Ru4PtNi (space group No. 65), using the Fe4PtNi cell parameters by GGA-PBEsol => mean NN distance 2.517 Å, ⟨dNN⟩ (Ru site, 12-fold coordination) 2.553 Å
LiMgCuGa (space group F-43m) by r²SCAN => bulk modulus 70 GPa
La6GeAs2Te3 (space group No. 12) by r²SCAN+rVV10 => average volume per atom 31.8 Å^3/atom
HfTiZn (space group P4/mmm) by r²SCAN => absorption cross section per particle volume (C_abs/V) for a small sphere immersed in water, 400 to 700 nm 14 μm²/μm³, absorption cross section per particle volume (C_abs/V) for a small sphere immersed in water, 700 to 1350 nm 4.6 μm²/μm³